* tetragonal Ac2MgN2I2 [I4/mmm]: r2SCAN+rVV10 electron density of states mass 0.52 m_e, effective density of conduction states at 300 K 9.4e+18 per cm³, distance to the next conduction band 0.58 eV, hole mass 1.0 m_e, hole density of states mass 2.0 m_e, effective density of valence states at 300 K 7.3e+19 per cm³
* monoclinic K2LaYTe4 (potassium lanthanum yttrium telluride) [P2/m]: r2SCAN+rVV10 energy above hull 7 meV/atom, cohesive energy 4.25 eV/atom, density 4.62 g/cm³, formation energy with spin-orbit coupling -1.691 eV/atom
* K3Cd2PuO6 [C2/m]: r2SCAN meta-GGA energy above hull 4 meV/atom, cohesive energy 4.06 eV/atom, density 6.12 g/cm³, formation energy with spin-orbit coupling -2.003 eV/atom
* monoclinic KCuPuBr5 (potassium copper plutonium bromide) [C2/c]: r2SCAN+U sizes of spin moments (with spin-orbit coupling, Pu) 4.68 μB, net spin moment (with spin-orbit coupling) 4.86 μB per formula unit
* tetragonal V3MnRu2 intermetallic [P4/mmm]: r2SCAN meta-GGA log moment slope with log volume 3.72, hydrostatic bulk modulus 169 GPa
* monoclinic Li6Zr2O7 (lithium zirconium oxide) [C2/c]: HSE06 hybrid DFT calculated band gap 5.71 eV
* Mg30MnNbO32 [P4/mmm]: r2SCAN+U energy above hull 56 meV/atom, density 3.80 g/cm³
* fcc Co(100)/Pd(100) interface: r2SCAN+rVV10 work of separation 4.32 J/m², shortest distance across 2.45 Å, contact potential -0.69 eV